First-principles data

- RbBi(SeO4)2 in #148: r2SCAN ΔEf -1.10 eV/atom
- SrNiRhCu in #160: r2SCAN ΔEf -0.12 eV/atom
- LaBr2F in P63/mmc: r2SCAN ΔEf -3.06 eV/atom
- K3CeY3Se8 in #166: r2SCAN+rVV10 ΔEf -2.00 eV/atom
- Ti2AlRh in #123: MS2 (remark: doubtful: it includes the strain energy of another functional's geometry) ΔEf -0.56 eV/atom
- ZrB2 (zirconium diboride) in #141: r2SCAN ΔEf -1.00 eV/atom; vs experimental value: ZrB2 (P6/mmm): formation enthalpy = -78 kcal/mol (single crystal, 298.15 K)
- K2La2US6 in #12: r2SCAN+rVV10 ΔEf -2.06 eV/atom
- BaPdHgIn in #160: r2SCAN ΔEf -0.52 eV/atom